r2SCAN+rVV10 with HSE06 band edges predicts that interstitial Hg in HgZnSe2 [I-42d] (in the growth that favours it most) (remark: further charges may be stable) has a midgap formation energy of 1.43 eV. DFT-r2SCAN gives Nb3Rh [Pm-3n] a reflectance (λ = 450 nm) of 65 %, a reflectance (λ = 550 nm) of 67 %, a reflectance (λ = 633 nm) of 65 % and a reflectance (λ = 650 nm) of 66 %.